Computed values

Sb4Se4BrCl3 (P3m1) by rVV10 -> unit-cell volume 349.9 Å³, number of atoms in the cell 12, volume per atom 29.15 Å³